Simulation summary

Crystal, Symmetry, Method, Remark, Result
LiGe6, Cmcm, PBEsol, -, unit-cell volume 606.1 Å³; number of formula units Z 4
K2OsRuO6, R-3m, r²SCAN, doubtful, "unit cell volume (hexagonal axes, Z = 6) 712.1 Å³"
Ba3HfO5, P4/ncc, r²SCAN, -, unit-cell volume (36 atoms) 704.9 Å³
ZrCu2P2, P-3m1, r²SCAN, -, volume of the conventional unit cell 77.00 Å³; number of formula units Z 1
silver antimony diselenide, P4/mmm, r2SCAN+rVV10, -, unit cell volume (4 atoms) 92.92 Å³
Ga2AlN2P, Imm2, PBEsol, -, cell volume 164.1 Å³; number of formula units Z 2
Ca3GaAl2Sb, Imm2, PBE, -, volume of the unit cell 378.1 Å³; number of formula units Z 2
Mn2NiPdSb2, R3m, PBEsol, -, "volume of the conventional unit cell (hexagonal axes, Z = 3) 319.7 Å³"
MnAg8, I4/mmm, r²SCAN, not the ground state, cell volume V 308.9 Å³; number of formula units Z 2
In4Al4As3Sb5, Pmm2, PBEsol, -, volume of the unit cell 468.5 Å³; number of formula units Z 1
Ir5Ni, P4/mmm, PBEsol, -, unit cell volume (Z = 1) 80.81 Å³
HfRh2Be, Fm-3m, r²SCAN, -, unit cell volume (Z = 4) 226.2 Å³; volume per atom 14.14 Å³
LaRh2In2B, P4/mmm, SOGGA, -, unit-cell volume (6 atoms) 109.6 Å³
Ca2Cu2ZnO2S2, I4/mmm, HSE06, -, volume of the unit cell (Z = 2) 265.8 Å³
In3AlAs3P, P4/mmm, PBEsol, -, unit cell volume 168.2 Å³; number of formula units Z 1
Tm13Te20, P2/m, r²SCAN, -, conventional cell volume (33 atoms) 1122 Å³
MnNi12Sb3, P4/mmm, r²SCAN, -, cell volume 196.0 Å³; number of atoms in the cell 16
half-Heusler TiRuSb, F-43m, r²SCAN, -, conventional cell volume (Z = 4) 229.9 Å³
ordered Ba0.5Ca0.5NbO3, Amm2, PBE, -, unit-cell volume 270.7 Å³; number of atoms in the cell 20
BaSr2Ge2N2, P21/m, r2SCAN+rVV10, -, unit cell volume (Z = 2) 326.5 Å³
ordered CdSe0.5Te0.5, P-4m2, PET-MAD-S 1.6 (machine-learned potential), -, cell volume 128.0 Å³; number of atoms in the cell 4; volume per atom 32.01 Å³
ordered Ga0.5Al0.5P, P3m1, PET-OMat-S (machine-learned potential), -, volume of the conventional unit cell 250.7 Å³; number of atoms in the cell 12
Mg5STe4, R3m, PET-OMat-S (machine-learned potential), -, cell volume V (hexagonal axes) 961.6 Å³; number of formula units Z 3
SiH3F3·H2O, P21, r2SCAN+D4, -, cell volume V 207.0 Å³; number of formula units Z 2
AuGaF8, P-1, r2SCAN+rVV10, -, unit cell volume (Z = 2) 264.6 Å³
YGaO3, R-3c, rSCAN, -, "unit cell volume (hexagonal axes, Z = 6) 331.8 Å³"
In4PAs3, Pmm2, PET-OMat-S (machine-learned potential), -, unit-cell volume 230.6 Å³; number of formula units Z 1
LiRhIn2, Fm-3m, PBE, -, unit cell volume 278.1 Å³; number of atoms in the cell 16
B3 beryllium selenide, -, PET-MAD-S 1.6 (machine-learned potential), -, cell volume V 137.7 Å³; number of formula units Z 4
CsOH·2H2O, P4mm, r2SCAN+rVV10, -, unit cell volume (Z = 1) 97.20 Å³
ordered Hf0.25Ti0.75TaGe, I4mm, r²SCAN, -, unit cell volume 416.6 Å³; number of atoms in the cell 24
Ag2InAuSn2, P-4m2, BEEF-vdW, -, unit-cell volume (Z = 1) 152.7 Å³